Computed values

Crystal; Space group; Functional; Electrons per atom (filled shells, Ga 4s); Band centre from the valence band top (filled shells, Ga 4s) [eV]; Electrons per atom (filled shells, Ga 4p); Electrons per atom (filled shells, P 3p); Electrons per atom (filled shells, Se 4p); Band centre from the valence band top (filled shells, Se 4p) [eV]
GaPSe2S2; P222; r2SCAN+rVV10; 1.0; -7.50; 1.7; 2.8; 4.4; -2.43